First-principles data

We ran r²SCAN on orthorhombic P2 Sr2 Zn1 in Cmc2_1 and found that its r²SCAN energy gap without spin-orbit interaction is 1.17 eV.

When Ru2HfSi in Fm-3m is calculated with r²SCAN, the r²SCAN energy gap without spin-orbit interaction is 0.33 eV.